We ran HISS on Cu2FeSiS4 (I-42m) (remark: not the ground state) and found that its unit cell volume is 293.0 Å³, its number of atoms in the cell is 16 and its volume per atom is 18.31 Å³.